First-principles data

- hexagonal TaW₄MoN₆ [P-6m2], +3% isotropic strain within the (11-20) plane: r2SCAN (remark: doubtful) E_strain 41.32 meV/atom
- kesterite Cu₂ZnGeS₄ [I-4], +3% (110) biaxial strain, out-of-plane dimension fixed: PBEsol E_strain 19.10 meV/atom, mean biaxial stress (tension positive) 5.241 GPa